Calculated properties

Within r2SCAN, Y2CoSi (space group Amm2) is found to have a local magnetic moment on Co of 1.51 μ_B.
Within r2SCAN+rVV10, La8PtAs3Te4 (space group R-3m, No. 166) is found to have a local magnetic moment on Pt of 0.03 μ_B.
Within r2SCAN, LiSr4Tl3 (space group R-3m, No. 166) is found to have a local magnetic moment on Li of -0.15 μ_B.
TiMnGe (space group P-62m, No. 189) was studied in r2SCAN, where its local magnetic moment on Ti equals -0.68 μ_B and its local magnetic moment on Mn equals 3.38 μ_B.
Within r2SCAN, Y3Mn3S8 (space group R-3m, No. 166) is found to have a local magnetic moment on Y of 0.03 μ_B.
Mn2OF3 (space group Imma, No. 74) was studied in r2SCAN+U, where its local magnetic moment on O equals -0.05 μ_B.
TaFe2 (space group Fd-3m, No. 227) was studied in r2SCAN, where its local magnetic moment on Ta equals -0.26 μ_B and its local magnetic moment on Fe equals 2.39 μ_B.
Within r2SCAN, Hf2VPt9 (space group P4/mmm) is found to have a local magnetic moment on V of 1.77 μ_B.
YNi2Sb (space group P6_3/mmc, No. 194) was studied in r2SCAN, where its local magnetic moment on Ni equals 0.20 μ_B.
YScTa2Ge2 (space group P4mm) was studied in r2SCAN, where its local magnetic moment on Y equals 0.18 μ_B, its local magnetic moment on Sc equals 0.34 μ_B and its local magnetic moment on Ta equals 0.06 μ_B.
Within r2SCAN, MnNi4Pt7 (space group P-1) is found to have a local magnetic moment on Mn of 3.92 μ_B.
Cs2Sr2PuO6 (space group C2/m, No. 12) was studied in r2SCAN, where its local magnetic moment on Pu equals 2.10 μ_B.
Eu2CuGe4O12 (space group P-1, No. 2) was studied in r2SCAN, where its local magnetic moment on Eu equals 5.95 μ_B and its local magnetic moment on Cu equals 0.67 μ_B.
Zr4Ni7Ge6 (space group Im-3m, No. 229) was studied in r2SCAN, where its local magnetic moment on Zr equals 0.14 μ_B.
Ba2Zn3Ga2 (space group C2/m, No. 12) was studied in r2SCAN, where its local magnetic moment on Ba equals 0.03 μ_B.
Within r2SCAN+U, SrCaCrF7 (space group Pnma, No. 62) is found to have a local magnetic moment on Cr of 2.38 μ_B.